PET-MAD-S 1.6 (machine-learned potential) run on Y4TeS3 (Cmmm) finished: unit cell volume = 370.1 Å³, number of formula units Z = 2
PET-OMat-S (machine-learned potential) run on Sr3Ca5In2Bi2 (Fmm2) finished: unit cell volume = 1770 Å³, number of formula units Z = 4
PBEsol run on purple plague (AuAl2) (Fm-3m) finished: cell volume V (12 atoms) = 216.2 Å³
PET-OMAD-S+D3(BJ) (machine-learned potential) run on SnSeS (P2/m) (remark: doubtful: it relaxed to a cell whose proportions differ from the given one's by over 8%) finished: unit-cell volume = 134.1 Å³, number of formula units Z = 2
LDA run on Mg4Sb2Se (P4/mmm) finished: cell volume V = 179.2 Å³, number of formula units Z = 1
r2SCAN run on TaNb2Mo3 (P2/m) finished: cell volume = 100.1 Å³, number of formula units Z = 1
r2SCAN run on DyAl2Si2 (P-3m1) finished: unit cell volume = 99.40 Å³, number of atoms in the cell = 5, volume per atom = 19.88 Å³
r2SCAN run on LaCuAl3 (I4mm) finished: unit cell volume = 196.0 Å³, number of atoms in the cell = 10